Computed values

DFT (r2SCAN) run on AuGaSe2 (P42/m, no. 84) finished: volume of the unit cell (8 atoms) = 246.5 Å³
MACE-MPA-0 (machine-learned potential) run on Ru3CuCo3 (R3m, no. 160) finished: volume of the unit cell (hexagonal axes, Z = 3) = 263.8 Å³
SevenNet-0 (machine-learned potential) run on TaO2 (tantalum dioxide) (Pa-3, no. 205) finished: volume of the unit cell = 133.9 Å³, number of formula units Z = 4
DFT (r2SCAN) run on LaReOs3As12 (R-3) finished: volume of the unit cell (hexagonal axes) = 957.8 Å³, number of atoms in the cell = 51, volume per atom = 18.78 Å³
PET-MAD-S 1.6 (machine-learned potential) run on perovskite magnesium metagermanate finished: volume of the unit cell (20 atoms) = 183.5 Å³
DFT (PBEsol) run on wurtzite ZnO (P63mc) finished: volume of the unit cell = 47.43 Å³, number of formula units Z = 2
MACE-MPA-0 (machine-learned potential) run on Sr4SbBiO (I4mm, no. 107) finished: volume of the unit cell (14 atoms) = 441.7 Å³
DFT-LDA run on TlCl (Fm-3m) finished: volume of the unit cell = 241.3 Å³, number of formula units Z = 4
EAM (force field) run on AlW2 (Fmmm, no. 69) (remark: doubtful: it relaxed to a cell whose proportions differ from the given one's by over 8%) finished: volume of the unit cell = 200.6 Å³, number of atoms in the cell = 12, volume per atom = 16.72 Å³
DFT (PBEsol) run on NiAl5 (P4/mmm, no. 123) finished: volume of the unit cell (Z = 1) = 88.13 Å³, volume per atom = 14.69 Å³
SevenNet-l3i5 (machine-learned potential) run on Li2InBiCl6 (R-3, no. 148) finished: volume of the unit cell (hexagonal axes, Z = 3) = 890.5 Å³
DFT (r2SCAN) run on MnNi6Ir (Fm-3m) finished: volume of the unit cell (32 atoms) = 366.4 Å³
PET-OMat-S (machine-learned potential) run on MoCrC (P3m1, no. 156) finished: volume of the unit cell = 33.75 Å³, number of formula units Z = 1
r2SCAN+D3(BJ)-ATM run on NbMoC2 (P-6m2) finished: volume of the unit cell (Z = 1) = 43.42 Å³
DFT (r2SCAN) run on RbAsF6 (rubidium hexafluoroarsenate) (R-3, no. 148) finished: volume of the unit cell (hexagonal axes) = 355.3 Å³, number of atoms in the cell = 24
MACE-MPA-0 (machine-learned potential) run on ZrNbN2 (P4/mmm, no. 123) finished: volume of the unit cell = 46.55 Å³, number of formula units Z = 1
hybrid DFT (HSE06) run on Ca3MgZn3 (Imm2) finished: volume of the unit cell (14 atoms) = 376.4 Å³
DFT (r2SCAN) run on Rb3NaEr2(IO3)F9 (R3m, no. 160) finished: volume of the unit cell (hexagonal axes) = 1009 Å³, number of atoms in the cell = 57, volume per atom = 17.71 Å³
DFT (r2SCAN) run on LaNi5P3 (Cmcm, no. 63) finished: volume of the unit cell (36 atoms) = 481.3 Å³
DFT (r2SCAN) run on ZrTi7O16 (C2/m) finished: volume of the unit cell (96 atoms) = 1129 Å³
DFT (r2SCAN) run on SrLaAsS (R3m) finished: volume of the unit cell (hexagonal axes, 12 atoms) = 348.6 Å³
MACE-MPA-0 (machine-learned potential) run on Al2In3NAs4 (Cm, no. 8) finished: volume of the unit cell (20 atoms) = 474.0 Å³, volume per atom = 23.70 Å³
DFT (r2SCAN) run on Zr2MnIr3 (R-3m, no. 166) finished: volume of the unit cell (hexagonal axes) = 296.8 Å³, number of formula units Z = 3, volume per atom = 16.49 Å³
DFT (r2SCAN) run on Ca2MgZn (P4/mmm, no. 123) finished: volume of the unit cell = 110.8 Å³, number of formula units Z = 1
r2SCAN+rVV10 run on Bi2ScS4Br (Pnma, no. 62) finished: volume of the unit cell = 816.0 Å³, number of formula units Z = 4
DFT (r2SCAN) run on Ba3Ga4 (Immm, no. 71) finished: volume of the unit cell = 458.2 Å³, number of atoms in the cell = 14, volume per atom = 32.73 Å³
LDA+SOC run on CdPt5Pd2 (I4/mmm, no. 139) finished: volume of the unit cell (Z = 2) = 238.3 Å³
hybrid DFT (HSE06) run on CaMnO3 (Pnma) finished: volume of the unit cell (Z = 4) = 203.6 Å³
SevenNet-l3i5+D3(BJ) (machine-learned potential) run on WS2 (tungsten disulfide) (P63/mmc, no. 194) finished: volume of the unit cell (Z = 2) = 105.1 Å³
DFT (r2SCAN) run on ZnAlAsSe (Pmm2) finished: volume of the unit cell = 91.32 Å³, number of formula units Z = 1, volume per atom = 22.83 Å³
DFT (r2SCAN) run on Pd6Ag5Au (Cmmm, no. 65) finished: volume of the unit cell = 384.5 Å³, number of formula units Z = 2
DFT (PBEsol) run on Co4AgNiAl2 (Cmmm, no. 65) finished: volume of the unit cell = 189.1 Å³, number of formula units Z = 2